First-principles data

Calculations on monoclinic CuIrCoBa (Cm) with r2SCAN+rVV10 (remark: doubtful: it includes the strain energy of another functional's geometry) yield a mixing energy relative to BaIr2Cu and BaCo2Cu in the R3m structure of -64.35 meV per atom.